Simulation summary

r2SCAN+rVV10 run on ThGeTe (#139) finished: total magnetic moment = 0.00 μB per formula unit
r2SCAN run on CuAuGe (#63) finished: total spin moment per formula unit = 0.00 μB
LDA+U run on C14H20MnN2S10 (P-1) (remark: another spin order may be lower) finished: total spin moment = 5.00 μB/formula unit
r2SCAN+rVV10 run on Ba3SrB8O16 (#30) finished: magnetic moment = 0.00 μB/formula unit